Simulation summary

At the r2SCAN level, IrK<sub>4</sub>O<sub>4</sub> [#12] shows an elastic shear modulus of 17.5 GPa, a modulus of elasticity of 45.0 GPa, a transverse contraction ratio of 0.28, a ρ<sub>calc</sub> of 4.02 g/cc, a bulk modulus (K) of 31.2 GPa and a universal elastic anisotropy (A<sub>U</sub>) of 1.8.